First-principles data

We ran Boltzmann equation in r²SCAN+rVV10, with Ra's mass set to 87.6 on MnRa₂S₃ [Pnma, #62] (temperature: 300, mass of: Ra, mass: 87.6) and found that its mean width of the phonons, as a share of their frequency, at 300 K by the Boltzmann equation in r2SCAN, with one element's mass changed is 1.39 %, its share of the lattice thermal conductivity that is tunnelling between modes at 300 K by the Boltzmann equation in r2SCAN, with one element's mass changed is 6.33 %, its share of the heat-carrying phonons' scattering that is by four-phonon collisions at 300 K by the Boltzmann equation in r2SCAN, with one element's mass changed is 5.4 % and its free path beyond which half of the heat is carried at 300 K by the Boltzmann equation in r2SCAN, with one element's mass changed is 27.2 nm.
We ran Boltzmann equation in r²SCAN, with Yb's mass set to 40 on Bi₂Mg₂Yb [P3̄m1, #164] (temperature: 300, mass of: Yb, mass: 40.0) and found that its mean width of the phonons, as a share of their frequency, at 300 K by the Boltzmann equation in r2SCAN, with one element's mass changed is 1.47 %, its share of the lattice thermal conductivity that is tunnelling between modes at 300 K by the Boltzmann equation in r2SCAN, with one element's mass changed is 1.00 %, its share of the heat-carrying phonons' scattering that is by four-phonon collisions at 300 K by the Boltzmann equation in r2SCAN, with one element's mass changed is 13.0 % and its free path beyond which half of the heat is carried at 300 K by the Boltzmann equation in r2SCAN, with one element's mass changed is 60.1 nm.
We ran Boltzmann equation in r²SCAN, with Te's mass set to 16 on BiGdTe [P4/nmm, #129] (temperature: 300, grain: 50, mass of: Te, mass: 16.0) and found that its mean width of the phonons, as a share of their frequency, at 300 K by the Boltzmann equation in r2SCAN, with one element's mass changed is 1.91 %, its share of the lattice thermal conductivity that is tunnelling between modes at 300 K by the Boltzmann equation in r2SCAN, with one element's mass changed is 2.13 %, its share of the heat-carrying phonons' scattering that is by four-phonon collisions at 300 K by the Boltzmann equation in r2SCAN, with one element's mass changed is 12.6 % and its free path beyond which half of the heat is carried at 300 K by the Boltzmann equation in r2SCAN, with one element's mass changed is 17.7 nm.